[r2SCAN+rVV10] cubic PbS(111)/hexagonal CdS(0001)A junction: work of separation = 0.63 J/m², shortest distance across = 2.57 Å, interface dipole = -0.46 eV
[r2SCAN+rVV10] cubic CuAu3(111)/rhombohedral ZnGeO3(0001) junction (remark: this method failed a lab check: work of separation): work of separation = 1.06 J/m²
[r2SCAN+rVV10] tetragonal CuAl2(101)/hexagonal Ti2GaN(0001) junction: work of separation = 3.79 J/m², shortest distance across = 2.55 Å, contact potential = -0.23 eV
[r2SCAN+rVV10] tetragonal HfSiO4(101)/cubic ScPdSb(110) junction: work of separation = 1.39 J/m², shortest distance across = 2.11 Å, interface dipole = -1.62 eV
[r2SCAN+rVV10] Fm-3m NaF(100) on I4/mmm Na2HgO2(110): work of separation = 0.69 J/m², shortest distance across = 2.37 Å, interface dipole = -0.44 eV
[r2SCAN+rVV10] Pnma YAlO3(110) on R-3c Ga2O3(10-11), fit 3: work of separation = 2.51 J/m², shortest distance across = 1.91 Å, interface dipole = -1.27 eV
[r2SCAN+rVV10] orthorhombic BaTiO3(010)/trigonal BaMg2As2(0001) junction: work of separation = 0.958 J/m², shortest distance across = 1.95 Å, interface dipole = -0.423 eV
[r2SCAN+rVV10] Fm-3m ScS(100) on F-43m GaSb(110) (remark: this method failed a lab check: work of separation): work of separation = 0.739 J/m²
[r2SCAN+rVV10] hexagonal InN(10-10)/monoclinic SrNb2O6(101) junction: work of separation = 1.65 J/m², shortest distance across = 2.06 Å, interface dipole = -0.23 eV
[r2SCAN+rVV10] cubic LuRh2(110)/cubic In2O3(110) junction (remark: this method failed a lab check: work of separation): work of separation = 3.72 J/m²
[r2SCAN+rVV10] monoclinic XeF3(010)/tetragonal HgCdTe2(100) [zincblende (110)] junction: work of separation = 0.42 J/m², shortest distance across = 1.99 Å, interface dipole = 2.21 eV
[r2SCAN+rVV10] tetragonal ZnSnP2(110)/cubic DyNiSb(110) junction: work of separation = 1.68 J/m², shortest distance across = 2.24 Å, interface dipole = 1.19 eV
[r2SCAN+rVV10] orthorhombic BaBr2(100)/tetragonal SnO2(100) junction: work of separation = 0.775 J/m², shortest distance across = 2.68 Å, interface dipole = -0.0461 eV
[r2SCAN+rVV10] tetragonal BaNb7O9(001)/orthorhombic Cu2HgSiSe4(010) junction (remark: this method failed a lab check: work of separation): work of separation = 0.76 J/m²
[r2SCAN+rVV10] orthorhombic FeAs2(101)/cubic BaSnO3(100) junction: work of separation = 1.72 J/m², shortest distance across = 1.85 Å, interface dipole = 0.0647 eV
[r2SCAN+rVV10] Co(0001)/La-terminated X1 oxyorthosilicate-structured La2SiO5(010) (remark: this method failed a lab check: a work of adhesion's change between two substrates): work of separation = 1.22 J/m², work of adhesion (at most twice the metal's surface energy) = 1.22 J/m², contact angle = 122 degrees